Q: What does PBEsol+DMFT give for the (010) surface plane of double perovskite RuNiLa₂O₆ (film 5.6 angstroms in thickness)?
A: The maximum dynamically screened moment of a d shell in the paramagnetic state is 1.810 μ_B and the maximum equal-time d-shell moment is 1.997 μ_B.

Q: What does PBEsol+DMFT give for HfMn4Zn in F-43m?
A: The maximum dynamically screened moment of a d shell in the paramagnetic state is 0.739 μ_B, the maximum equal-time d-shell moment is 2.165 μ_B and the quasiparticle mass enhancement is 1.875.

Q: What does PBEsol+DMFT give for orthorhombic Al₃NiLuLa₂Ge₂ in #38?
A: The maximum dynamically screened moment of a d shell in the paramagnetic state is 0.081 μ_B, the maximum equal-time d-shell moment is 1.012 μ_B and the quasiparticle mass enhancement is 1.071.

Task: estimate the PBEsol+DMFT result for infinite-layer CuCaO₂ ([001]–[100] shear strain: +5.4%).
Answer: maximum dynamically screened moment of a d shell in the paramagnetic state 0.221 μ_B, maximum equal-time d-shell moment 0.789 μ_B and quasiparticle mass enhancement 1.992

Task: estimate the PBEsol+DMFT result for kagome iron germanide (uniaxial [0001] strain of -1.5%).
Answer: maximum dynamically screened moment of a d shell in the paramagnetic state 1.155 μ_B, maximum equal-time d-shell moment 1.994 μ_B and quasiparticle mass enhancement 2.847

Task: estimate the PBEsol+DMFT result for LiMgPdSn-type CoFeCrGe.
Answer: maximum dynamically screened moment of a d shell in the paramagnetic state 2.249 μ_B and maximum equal-time d-shell moment 2.813 μ_B